HSE06+D3(BJ) gives LaIBr2 [Cmc2_1] a unit cell volume of 521.3 Å³ and a number of formula units Z of 4. MACE-MPA-0 (machine-learned potential) gives InGaAl2NP3 [Cm] a unit-cell volume of 625.3 Å³, a number of atoms in the cell of 32 and a volume per atom of 19.54 Å³. DFT-HSE06 gives FeNbO4 [Pnc2] (remark: not the ground state) a volume of the unit cell of 130.5 Å³ and a number of atoms in the cell of 12. DFT-PBEsol gives GaF3 [R-3c] a unit cell volume (hexagonal axes, 24 atoms) of 282.6 Å³. DFT-r2SCAN predicts that Sc2TeS [P6_3/mmc] has a unit cell volume of 168.2 Å³, a number of formula units Z of 2 and a volume per atom of 21.03 Å³. DFT-r2SCAN predicts that CoPd7Si2 [I4/mmm] has a volume of the conventional unit cell (Z = 2) of 298.2 Å³. PBE+U predicts that Sr3MnVO7 [Amm2] has a volume of the unit cell (48 atoms) of 623.5 Å³. SevenNet-l3i5+D3(BJ) (machine-learned potential) gives C16H22Br6F2As2Sn [P-1] a unit cell volume (Z = 1) of 646.7 Å³. r2SCAN+rVV10 gives K2ZnSb4 [I-42d] a volume of the unit cell of 928.5 Å³ and a number of formula units Z of 4. r2SCAN+U predicts that MgNiTi2O6 [R-3] has a unit cell volume (hexagonal axes, Z = 6) of 611.4 Å³. DFT-r2SCAN predicts that YPtZn11 [C2/m] has a cell volume (Z = 2) of 397.3 Å³. DFT-r2SCAN gives Fr2SrP2O7 [C2/c] a unit-cell volume (Z = 4) of 858.7 Å³.